| Crystal | Space group | Method | Result |
|---|---|---|---|
| CuCl2 | Fm-3m | PBEsol+D3(BJ) | volume of the conventional unit cell (Z = 4) 214.1 Å³ |
| B1 YbTe | - | r2SCAN+rVV10 | volume of the conventional unit cell (8 atoms) 246.9 Å³ |
| trigonal Ba₂SrCd₂ | P3̄m1 | HISS+SOC | volume of the conventional unit cell (5 atoms) 221.3 Å³; volume per atom 44.25 Å³ |
| Ni2V4O9 | Cc | HSE06 | volume of the conventional unit cell 591.0 Å³; number of atoms in the cell 60 |
| hcp Sc | P63/mmc | PBEsol | volume of the conventional unit cell 47.19 Å³; number of atoms in the cell 2; volume per atom 23.60 Å³ |
| tetragonal PtAl₂ | P4/mmm | MACE-MPA-0 (machine-learned potential) | volume of the conventional unit cell 52.85 Å³; number of formula units Z 1 |
| monoclinic KLiMgO₂ | C2/m | HSE06 | volume of the conventional unit cell 260.1 Å³; number of formula units Z 4 |
| AlB2-type TaB2 | P6/mmm | PET-OMAD-S (machine-learned potential) | volume of the conventional unit cell (3 atoms) 27.10 Å³ |
| NaTlBa2Br6 | R3 | PET-OMat-S (machine-learned potential) | volume of the conventional unit cell (hexagonal axes, 30 atoms) 1247 Å³ |
| trigonal SnGeTe₃ | P3̄1m | rev-vdW-DF2 | volume of the conventional unit cell (Z = 2) 316.6 Å³ |
| orthorhombic InBiO₄ | Cmcm | r2SCAN | volume of the conventional unit cell 365.8 Å³; number of formula units Z 4 |
| monoclinic KCaCuCl₄ | P2₁/m | r2SCAN+rVV10 | volume of the conventional unit cell 340.3 Å³; number of formula units Z 2; volume per atom 24.31 Å³ |